Computed values

| Compound | Space group | Functional | Formation energy [eV/atom] |
|---|---|---|---|
| SrLa$_{5}$Te$_{8}$ | I-4, No. 82 | r²SCAN+rVV10 | -1.9 |